{"compound": "RbBaIrH6", "space_group": "R-3m", "method": "r²SCAN", "formation energy [eV/atom]": -0.64}
{"compound": "NaYSiO4", "space_group": "Pnma", "method": "r²SCAN", "formation energy [eV/atom]": -3.22}
{"compound": "Na4PdSe2S", "space_group": "Immm", "method": "optB86b-vdW", "formation energy [eV/atom]": -0.88}
{"compound": "Y2MgOs", "space_group": "Fm-3m", "method": "r2SCAN+rVV10", "formation energy [eV/atom]": -0.12}
{"compound": "LuYSb2", "space_group": "R-3m", "method": "r²SCAN", "formation energy [eV/atom]": -1.30}
{"compound": "CuGaGeSiAs4", "space_group": "I-4", "method": "r²SCAN", "formation energy [eV/atom]": -0.19}
{"compound": "Ti3Sn", "space_group": "Cmcm", "method": "r²SCAN", "formation energy [eV/atom]": -0.33}
{"compound": "Hf2ZrSnO8", "space_group": "I-42m", "method": "MACE-MPA-0 (machine-learned potential)", "formation energy [eV/atom]": -3.13}
{"compound": "WSiC2", "space_group": "P-4m2", "method": "GGA-PBEsol", "formation energy [eV/atom]": 0.45}
{"compound": "YFeN2", "space_group": "I-42d", "method": "r²SCAN", "formation energy [eV/atom]": -0.87}
{"compound": "antiperovskite Sc3InC", "method": "r²SCAN", "formation energy [eV/atom]": -0.81}
{"compound": "HfMoC", "space_group": "P3m1", "method": "LDA", "formation energy [eV/atom]": -0.47}
{"compound": "RbTlO2", "space_group": "R-3m", "method": "r²SCAN", "remark": "doubtful: it includes the strain energy of another functional's geometry", "formation energy [eV/atom]": -1.13}
{"compound": "LiBa2Bi3", "space_group": "I4mm", "method": "r2SCAN+rVV10", "formation energy [eV/atom]": -0.86}
{"compound": "Lu2AlSi2", "space_group": "Immm", "method": "r²SCAN", "formation energy [eV/atom]": -0.73}
{"compound": "BaMn2O8", "space_group": "Fddd", "method": "r2SCAN+U", "formation energy [eV/atom]": -1.47}
{"compound": "LiCuAs", "space_group": "P4/nmm", "method": "r2SCAN+rVV10", "formation energy [eV/atom]": -0.31}
{"compound": "GaAlI2Cl2", "space_group": "Cmcm", "method": "r2SCAN+D4", "formation energy [eV/atom]": -1.06}
{"compound": "Gd3RhPt2Sn3", "space_group": "P-62m", "method": "GGA-PBE", "formation energy [eV/atom]": -1.04}
{"compound": "ordered In0.5Al0.5Se", "space_group": "I4/mcm", "method": "HSE", "formation energy [eV/atom]": -0.77}
{"compound": "CrCo", "space_group": "P4/mmm", "method": "GGA-PBE", "formation energy [eV/atom]": 0.04}
{"compound": "NiBN", "space_group": "R3m", "method": "r²SCAN", "formation energy [eV/atom]": -0.75}
{"compound": "K5CoO2S", "space_group": "P4/mmm", "method": "r2SCAN+rVV10", "formation energy [eV/atom]": -1.25}
{"compound": "HgZn2S3", "space_group": "I-4m2", "method": "PET-OMat-S (machine-learned potential)", "formation energy [eV/atom]": -0.57}